Ag2Mg3Rh2Sm (space group P4/mmm, #123) by r²SCAN -> unit cell volume (16 atoms) 287.5 Å³
Ca2SrTl3 (space group P4/mmm, #123) by r²SCAN -> volume of the unit cell 181.7 Å³, number of atoms in the cell 6, volume per atom 30.28 Å³
Au7Ba2Mg12 (space group P-6, #174) by r²SCAN -> volume of the unit cell (Z = 1) 467.9 Å³, volume per atom 22.28 Å³
RhSi (space group P21/c) by HSE06 -> unit cell volume 103.6 Å³, number of atoms in the cell 8, volume per atom 12.95 Å³
CoHfNiTi (space group Amm2, #38) by GGA-PBEsol -> volume of the conventional unit cell 114.6 Å³, number of formula units Z 2
Br4F4KRb3 (space group Amm2, #38) by SevenNet-0 (machine-learned potential) -> unit-cell volume (24 atoms) 670.7 Å³
MoNb2W3 (space group P4/mmm, #123) by TPSS -> conventional cell volume 98.47 Å³, number of formula units Z 1
La2NiO2 (space group I4/mmm) by vdW-DF2 -> volume of the unit cell 220.0 Å³, number of atoms in the cell 10, volume per atom 22.00 Å³
GaNiPtSc (space group P6_3mc, #186) by r²SCAN -> volume of the conventional unit cell (8 atoms) 125.9 Å³
BePbSSe (space group Pmm2, #25) by SevenNet-l3i5 (machine-learned potential) -> conventional cell volume 96.83 Å³, number of atoms in the cell 4, volume per atom 24.21 Å³
AgS2Ta (space group P6_3mc, #186) by MACE-MPA-0 (machine-learned potential) -> unit cell volume 153.6 Å³, number of formula units Z 2
AgCu2Ga (space group Pmmn, #59) by r²SCAN -> volume of the conventional unit cell 110.5 Å³, number of atoms in the cell 8